First-principles data

Within RPBE, the (010) surface of Fe3Al3Si2 (P1) is found to have a RPBE adsorption energy of N of -0.89 eV.